DFT results

compound & symmetry & case & theory & result \\
\hline
CoFe7 & Fm-3m & - & PBEsol+DMFT & electronic heat capacity coefficient γ 160.56 mJ/(mol K²) \\
monoclinic AgBa6Pt3 & No. 11 & - & r2SCAN meta-GGA & energy above hull 31 meV/atom; cohesive energy 3.86 eV/atom; states at Fermi level 0.64 per eV per atom; unenhanced Sommerfeld coefficient 15.0 mJ/(mol K²); density 6.57 g/cm³; formation energy with spin-orbit coupling -0.601 eV/atom \\
orthorhombic MgPSbSn & No. 24 & - & r2SCAN meta-GGA & lowest optical phonon at the zone centre (negative if imaginary) 65.60 cm⁻¹; mean linear thermal expansion coefficient at 300 K 4.463 10⁻⁶/K; mean Grüneisen parameter at 300 K 0.504; heat capacity at constant pressure at 300 K 92.40 J/(mol K); entropy at 298.15 K 137.16 J/(mol K) \\
Be12Sb4O21 & P1 & - & a learned potential, harmonic, at constant volume, without any electrons' part, on a structure that the potential relaxed and DFT didn't & harmonic heat capacity at 298 K by a learned potential 536 J/(mol K) \\
orthorhombic AuB2Hf2 & No. 65 & - & r2SCAN meta-GGA & energy above hull 79 meV/atom; cohesive energy 6.50 eV/atom; states at Fermi level 0.37 per eV per atom; unenhanced Sommerfeld coefficient 4.35 mJ/(mol K²); density 13.92 g/cm³; formation energy with spin-orbit coupling -0.807 eV/atom \\
monoclinic AgCa2Cu & No. 11 & - & r2SCAN meta-GGA & energy above hull 19 meV/atom; cohesive energy 2.92 eV/atom; states at Fermi level 0.57 per eV per atom; unenhanced Sommerfeld coefficient 5.36 mJ/(mol K²); density 4.13 g/cm³ \\
Ga2Al2Sn & P4/mbm & - & r2SCAN meta-GGA & energy above hull 164 meV/atom; cohesive energy 3.06 eV/atom; states at Fermi level 0.35 per eV per atom; unenhanced Sommerfeld coefficient 4.15 mJ/(mol K²); density 5.42 g/cm³; formation energy with spin-orbit coupling 0.165 eV/atom \\
Ru3Ge & Fm-3m & on the lattice of Fe3Ge & PBEsol+DMFT & electronic heat capacity coefficient γ 16.620 mJ/(mol K²) \\